Ba3NiRhO6 (R-3c) | PBE+U | cell volume V (hexagonal axes, Z = 6): 1018 Å³
CaMgOS (P6_3mc) | r2SCAN meta-GGA | unit-cell volume: 145.4 Å³ | number of formula units Z: 2
CaNi (R-3m) | r2SCAN meta-GGA | unit cell volume (hexagonal axes): 296.6 Å³ | number of atoms in the cell: 12
Ba2SnTiO6 (Fm-3m) | SevenNet-0 (machine-learned potential) | unit cell volume: 555.0 Å³ | number of atoms in the cell: 40
ilmenite-type MgSiO3 | r2SCAN+rVV10 | unit cell volume (hexagonal axes, 30 atoms): 261.3 Å³ | volume per atom: 8.709 Å³
AsP (Cmc2_1) | rev-vdW-DF2 | unit cell volume: 167.7 Å³ | number of atoms in the cell: 8 | volume per atom: 20.97 Å³
halite (NaCl) | CHGNet 0.3.0 (machine-learned potential) | conventional cell volume (8 atoms): 184.8 Å³ | volume per atom: 23.11 Å³
TiSi (Cmmm) | DFT (PBEsol) | cell volume: 56.38 Å³ | number of formula units Z: 2 | volume per atom: 14.10 Å³
TiTa4Mo5 (P4/mmm) | r2SCAN meta-GGA | volume of the unit cell (10 atoms): 164.5 Å³
La2Zn5In3 (P-4m2) | r2SCAN meta-GGA | unit cell volume: 221.1 Å³ | number of formula units Z: 1 | volume per atom: 22.11 Å³
VO2 (I4_1/amd) | r2SCAN meta-GGA | cell volume (12 atoms): 129.8 Å³ | volume per atom: 10.81 Å³
HgSnBi2 (P4/mmm) | rVV10 (remark: doubtful: it relaxed to a cell whose proportions differ from the given one's by over 8%) | unit cell volume: 123.6 Å³ | number of atoms in the cell: 4
HfIn3N4 (Pm-3m) | r2SCAN meta-GGA | unit cell volume: 102.1 Å³ | number of atoms in the cell: 8 | volume per atom: 12.77 Å³
rhombohedral LaAlO3 | HSE06 hybrid DFT | volume of the conventional unit cell (hexagonal axes, Z = 6): 324.9 Å³ | volume per atom: 10.83 Å³
PdAu2Ga3 (Pmc2_1) | r2SCAN meta-GGA | cell volume V: 201.2 Å³ | number of atoms in the cell: 12 | volume per atom: 16.77 Å³
CdZn4S5 (Cmc2_1) | r2SCAN meta-GGA | volume of the unit cell: 825.2 Å³ | number of atoms in the cell: 40